Computed values

At the r²SCAN+rVV10 level, a film of TiO2(101) (P42/mnm) on cubic Ir(111) (remark: an idealized interface; this method failed its lab check) shows an inverse interface capacitance (electronic response only) of -1.0 m²/F and an excess equivalent oxide thickness Δteq at fixed ionic positions of -0.3 Å.